* AlGeSe3 (P-31m): r2SCAN+rVV10 electrons per atom (filled shells, Al 3p) 1.7, electrons per atom (filled shells, Ge 4s) 1.3, band centre from the valence band top (filled shells, Ge 4s) -9.08 eV, electrons per atom (filled shells, Ge 4p) 2.4, electrons per atom (filled shells, Se 4p) 4.4, band centre from the valence band top (filled shells, Se 4p) -2.47 eV
* Ba8AuZn2 (C2/m): DFT-r2SCAN states at the Fermi level per eV per atom of its element (Ba 5d) 1.09, states at the Fermi level per eV per atom of its element (Au 5d) 0.051, states at the Fermi level per eV per atom of its element (Zn 3d) 0.005
* Pd$_{0.746}$Rh$_{0.254}$ (#225), random-alloy phase: DFT-r2SCAN volume 14.8 Å³/atom
* Mg$_2$LaHgP$_3$ (#194), uniaxially strained by +2.4% along [11$\bar{2}$0], zero transverse strain: CHGNet 0.3.0 (machine-learned potential) (remark: without LO-TO splitting) highest zone-center phonon frequency 282 cm-1
* CuAuAl$_2$Se$_4$ (#121): DFT-r2SCAN rms displacement along one axis at 0 K (Cu) 0.057 Å, rms displacement along one axis at 0 K (Au) 0.063 Å, rms displacement along one axis at 0 K (Al) 0.054 Å, rms displacement along one axis at 0 K (Se) 0.045 Å
* CsLuW$_2$O$_8$ (#13), at a temperature of 600 K: DFT-r2SCAN lattice thermal conductivity 1.2 W/(m K), isotopically pure lattice thermal conductivity 1.2 W/(m K), lattice thermal conductivity in 100 nm grains 1.1 W/(m K), lattice thermal diffusivity 0.48 mm²/s, isochoric heat capacity 2.54 MJ/(m³ K), heat capacity weighted anharmonic linewidth percent of frequency 5.6
* TiTa$_2$W$_3$ (#123): DFT-r2SCAN field gradient Vzz (Ti) 0.39 ×10²¹ V/m², field gradient's asymmetry (Ti) 0.00, quadrupole coupling size (Ti) 2.31 MHz, highest NQR line (Ti) 0.495 MHz, field gradient Vzz (Ta) -1.02 ×10²¹ V/m², field gradient's asymmetry (Ta) 0.00
* Ba$_2$In$_3$Ga (#8): DFT-r2SCAN shear modulus 25.7 GPa, Young's modulus 62.1 GPa, Poisson ratio 0.21, density 6.16 g/cm³, hydrostatic bulk modulus 35.1 GPa, universal anisotropy index 0.37
* TiO(NO$_3$)$_2$(010) surface (#15): r2SCAN+U+rVV10 surface energy 0.16 J/m2
* Mg$_2$HgZnS$_4$ (#156): OFR2 calculated band gap 1.26 eV
* TaMoPt$_2$ (#123): DFT-r2SCAN states at Fermi level with spin-orbit coupling 0.87 per eV per atom
* FrVCl$_3$ (#194): r2SCAN+U+rVV10 distance to the next valence band of its spin 0.00 eV
* Na$_4$TiO$_4$ (#2): an optimally tuned hybrid calculated band gap 6.39 eV
* Ag(111) on TaB(111) (CrB structure): r2SCAN+rVV10 work of separation 2.47 J/m², work of adhesion (at most twice the metal's surface energy) 2.47 J/m², contact angle 6 degrees, spacing 2.19 Å
* Bi$_2$Se$_2$S (#62), tin incorporated on the bismuth sublattice, 4c lattice site at (0.01, 0.25, 0.17) in reduced coordinates: r2SCAN+rVV10 with HSE06 band edges (remark: further charges may be stable) emission width at 300 K (electron capture at charge 0) 0.29 eV
* Bi$_2$YInO$_6$ (#7), +1.2% (001) biaxial strain: DFT-PBEsol energy relative to the unstrained cell 2.308 meV/atom, mean in-plane stress, positive in tension 2.228 GPa